Simulation summary

| Formula | Symmetry | System | Method | Polycrystalline shear wave velocity [km/s] | Debye temperature ΘD from the average sound velocity [K] |
|---|---|---|---|---|---|
| W2MoCrN4 | P-6 | - | PET-OMat-S (machine-learned potential) | 3.954 | 614.2 |
| Co6NiGe4 | P3m1 | - | GGA-PBEsol | 2.745 | 403.0 |
| V2FePt9 | P4/mmm | - | r²SCAN | 2.439 | 331.4 |
| Pu2Ir3Rh3B4 | P6/mmm | 1 + 1 superlattice | GGA-PBEsol | 2.813 | 397.3 |
| Cs2Zn2SnTe4 | C2/m | - | GGA-PBEsol | 1.580 | 160.3 |
| BaSr2MgO | P4/mmm | - | GGA-PBEsol | 2.287 | 242.2 |
| CdHg2ZnTeS3 | Amm2 | - | MACE-MPA-0 (machine-learned potential) | 1.564 | 173.5 |